We ran r²SCAN+U+rVV10 on ScVO3 (Pnma) and found that its B_0 is 207 GPa.
When C20H20Cl4CuN14 (#2) is calculated with r²SCAN+rVV10, the energy above the convex hull is 352 meV per atom, the cohesive energy (E_coh) is 4.68 eV atom⁻¹ and the theoretical density is 1.69 g/cc.
We ran r²SCAN+rVV10 on Ca3SbP (#12) and found that its closest Ca–P contact distance is 2.86 Å and its closest Ca–Sb contact distance is 3.11 Å.
We ran hybrid DFT (HSE06) on the (100) TeSe2 surface (#5) (terminated by Se over Te, from the bulk band edges) and found that its E_vac − E_CBM is 4.18 eV.
When Tl2MnF5·H2O (#63) is calculated with r²SCAN+U+rVV10, the H NQCC (absolute value) is 0.242 MHz and the highest pure quadrupole resonance frequency of hydrogen is 0.188 MHz.
We ran r²SCAN+U+rVV10 on the (210) TaMo2O6 surface (#102) (remark: may be polar) and found that its surface formation energy is 1.62 J/m².
We ran DFT (r2SCAN) on NdPd2As2 (#139) and found that its B_0 is 116 GPa.
When Zr2Co2Ag (#127) is calculated with DFT (r2SCAN), the net magnetization is 0.00 μB/atom.
We ran HSE06 + SOC on a ZnS1−xSex (x = 0.8125)/GaAs1−xPx (x = 0.1875) heterostructure on a (110) Ge substrate (remark: this method failed a lab check: barrier for electrons) and found that its conduction-band offset (GaAs0.8125P0.1875 minus ZnS0.1875Se0.8125) is 0.044 eV.
When W5Mo (#65) is calculated with DFT (r2SCAN), the B_0 is 312 GPa.
When YAuOSe (#67) is calculated with DFT (r2SCAN), the conduction-band effective mass is 0.82 m_0.
When a two-dimensional (2D) nanosheet of HfS2Br2 (#12) (1L) is calculated with rev-vdW-DF2, the calculated band gap is 1.86 eV.